Calculated properties

We ran r2SCAN meta-GGA on SrCr2Ta2O9 in Aea2 (remark: another spin order may be lower) and found that its magnetic moment is 6.01 μB/formula unit.
When LiLu<sub>2</sub>Te<sub>3</sub> in Immm, no. 71 is calculated with r2SCAN+rVV10, the magnetic moment is 0.00 μB/formula unit.
When Ca2BiO2(AsO4) in Cmc21 is calculated with r2SCAN meta-GGA, the magnetic moment is 0.00 μB/formula unit.
We ran r2SCAN meta-GGA on CuAs2O4 in P42/mbc and found that its magnetic moment is 1.00 μB/formula unit.
We ran r2SCAN meta-GGA on LiMn3Pt in P212121 and found that its magnetic moment is 0.00 μB/formula unit.
We ran r2SCAN meta-GGA on TaMoN in P4/nmm, no. 129 and found that its magnetic moment is 0.00 μB/formula unit.
When K<sub>7</sub>P<sub>3</sub> in R-3m, no. 166 is calculated with r2SCAN+rVV10, the magnetic moment is 0.00 μB/formula unit.
When iron diantimonide in Fmmm, no. 69 is calculated with DFT (PBE) (remark: not the ground state), the magnetic moment is 0.00 μB/formula unit.
When Co7Ga in I4/mmm is calculated with rMS-RPBEl (remark: another spin order may be lower), the magnetic moment is 11.43 μB/formula unit.
When Fe2Co5Pt3 in P3m1 is calculated with PW91 (remark: another spin order may be lower), the magnetic moment is 14.15 μB/formula unit.
When Sr<sub>12</sub>GeAs<sub>3</sub>N<sub>4</sub> in P2<sub>1</sub>/m, no. 11 is calculated with r2SCAN meta-GGA, the magnetic moment is 0.00 μB/formula unit.
When EuCu<sub>2</sub>Al in R-3m, no. 166 is calculated with HSE06 hybrid DFT (remark: another spin order may be lower), the magnetic moment is 7.36 μB/formula unit.
When RhCo<sub>3</sub> in P4/mmm, no. 123 is calculated with N12 (remark: another spin order may be lower), the magnetic moment is 5.40 μB/formula unit.
When Ca2LaY5Te8 in R-3m is calculated with r2SCAN+rVV10, the magnetic moment is 0.00 μB/formula unit.
When Ba<sub>3</sub>NiSb<sub>2</sub>O<sub>9</sub> in P6<sub>3</sub>mc, no. 186 is calculated with HSE06 hybrid DFT (remark: in its own antiferromagnetic order), the magnetic moment is 0.00 μB/formula unit.
We ran r2SCAN meta-GGA on Mn<sub>3</sub>Ni<sub>2</sub>AgP<sub>3</sub> in Amm2, no. 38 (remark: another spin order may be lower) and found that its magnetic moment is 9.26 μB/formula unit.